Q: What does DFT-PBEsol give for Zr₂Se in P4/nmm, #129?
A: The unit-cell volume (Z = 2) is 123.5 Å³.

Task: estimate the DFT-PBEsol result for VTaHf in Imma, #74.
Answer: unit-cell volume (Z = 4) 210.6 Å³

Task: estimate the DFT-r2SCAN result for AgCoBa₂C in P4/mmm, #123.
Answer: unit-cell volume (5 atoms) 124.8 Å³ and volume per atom 24.96 Å³

Q: What does rev-vdW-DF2 give for 1T-TaS2 in P-3m1?
A: The unit-cell volume is 57.38 Å³ and the number of atoms in the cell is 3.

Task: estimate the DFT-r2SCAN result for VOF4 in P21/m.
Answer: unit-cell volume 342.2 Å³ and number of atoms in the cell 24

Task: estimate the rev-vdW-DF2 result for CuAu-ordered GaInSb₂.
Answer: unit-cell volume 133.4 Å³ and number of formula units Z 1

Task: estimate the r2SCAN-L result for ZrTiFe4Zn40 in F-43m.
Answer: unit-cell volume 2626 Å³, number of atoms in the cell 184 and volume per atom 14.27 Å³

Q: What does r2SCAN+rVV10 give for ZnGe₂Se₃ in P3m1, #156?
A: The unit-cell volume is 140.5 Å³ and the number of atoms in the cell is 6.

Q: What does DFT-r2SCAN give for Al₂In₂ScN₅ in R3m, #160?
A: The unit-cell volume (hexagonal axes, 30 atoms) is 398.6 Å³.

Task: estimate the rev-vdW-DF2 result for MgZn₃O₄ in Cm, #8.
Answer: unit-cell volume 194.8 Å³ and number of atoms in the cell 16

Q: What does r2SCAN+rVV10 give for ZnCs₄Se₄ in P2₁/m, #11?
A: The unit-cell volume (18 atoms) is 711.5 Å³.

Q: What does DFT-PBE give for rock-salt GeSe in Fm-3m?
A: The unit-cell volume is 180.9 Å³ and the number of atoms in the cell is 8.

Task: estimate the DFT-r2SCAN result for W₄TiC₅ in R3̄m, #166.
Answer: unit-cell volume (hexagonal axes) 621.6 Å³, number of atoms in the cell 60 and volume per atom 10.36 Å³

Task: estimate the r2SCAN+rVV10 result for hexagonal MgRbF₃ in P6₃/mmc, #194.
Answer: unit-cell volume 410.4 Å³ and number of atoms in the cell 30

Task: estimate the PBE+D3(BJ) result for NbSbBr in R3m.
Answer: unit-cell volume (hexagonal axes, 9 atoms) 214.4 Å³

Q: What does DFT-PBEsol give for wurtzite CdSe?
A: The unit-cell volume is 112.6 Å³, the number of formula units Z is 2 and the volume per atom is 28.15 Å³.

Task: estimate the SevenNet-l3i5 (machine-learned potential) result for AlNa₂H₅ in P4/mmm, #123.
Answer: unit-cell volume 97.08 Å³ and number of formula units Z 1

Q: What does r2SCAN+rVV10 give for GeH₃AsO₆ in P1, #1?
A: The unit-cell volume is 96.47 Å³ and the number of formula units Z is 1.

Task: estimate the BEEF-vdW result for Zn₃RuMg₄ in P4/mmm, #123.
Answer: unit-cell volume (Z = 1) 141.0 Å³ and volume per atom 17.62 Å³

Q: What does r2SCAN+U give for MnSr₃O₅ in P4/nmm, #129?
A: The unit-cell volume (18 atoms) is 249.5 Å³ and the volume per atom is 13.86 Å³.

Task: estimate the DFT (LDA) result for Pb2ZrRuO6 in Pmm2.
Answer: unit-cell volume (Z = 1) 129.7 Å³

Q: What does DFT-PBEsol give for In₂SrP₂ in P6₃/mmc, #194?
A: The unit-cell volume (Z = 2) is 257.4 Å³.

Task: estimate the DFT-PBEsol result for Hf₂BiKO₆ in Amm2, #38.
Answer: unit-cell volume (20 atoms) 278.4 Å³

Task: estimate the r2SCAN+rVV10 result for Te₂SeO₇ in Pmn2₁, #31.
Answer: unit-cell volume (Z = 2) 301.4 Å³ and volume per atom 15.07 Å³

Q: What does r2SCAN+rVV10 give for Na2PtI6 in R3?
A: The unit-cell volume (hexagonal axes) is 944.5 Å³ and the number of formula units Z is 3.

Task: estimate the DFT-r2SCAN result for Cu.
Answer: unit-cell volume 45.77 Å³ and number of atoms in the cell 4

Q: What does DFT (LDA) give for Al₃Ti₄ in P6/mmm, #191?
A: The unit-cell volume (7 atoms) is 108.0 Å³.

Task: estimate the PBEsol+D3 result for Cu2CdSiS2Se2 in C2.
Answer: unit-cell volume (Z = 2) 316.5 Å³ and volume per atom 19.78 Å³

Q: What does DFT-r2SCAN give for Na₃Cu(NO₃)(P₂O₇)·3H₂O in P2₁/m, #11?
A: The unit-cell volume is 560.6 Å³ and the number of atoms in the cell is 52.

Task: estimate the DFT-r2SCAN result for BiLi₅O₄ in P2₁/m, #11.
Answer: unit-cell volume 211.0 Å³ and number of formula units Z 2

Q: What does DFT-r2SCAN give for HgAgS in C2/m, #12?
A: The unit-cell volume is 290.8 Å³, the number of atoms in the cell is 12 and the volume per atom is 24.23 Å³.

Task: estimate the r2SCAN+rVV10 result for BiCdSrBaAs in Cmc2₁, #36.
Answer: unit-cell volume (20 atoms) 669.2 Å³